With r2SCAN+rVV10, we obtain for hexagonal Ba$_{3}$SbBO$_{3}$ (space group P6$_{3}$/mmc, hexagonal) a frequency of the highest phonon mode of 1235 1/cm, a highest longitudinal-optic mode frequency at the Brillouin zone centre of 1230 1/cm, a mean vibrational frequency of 312 1/cm, a Debye temperature Θ$_{D}$ based on the mean phonon frequency ⟨ω⟩ of 599 K, a largest gap in the vibrational density of states (VDOS) of 306 1/cm and a ZPE of 58.1 meV/atom.

With r2SCAN+rVV10, we obtain for NaPu₄Br₁₀ (space group I4/m) a magnetization M of 1.53 μB/atom.

With DFT (r2SCAN), we obtain for tetragonal Sc$_{3}$Cu$_{2}$ (space group P4/mbm, tetragonal) a g(E$_{F}$) of 0.98 per eV per atom.

Calculations on monoclinic GdIn$_{3}$S$_{6}$ (space group P2$_{1}$/m, monoclinic) with hybrid DFT (HSE06) yield a computed E$_{g}$ of 1.93 eV.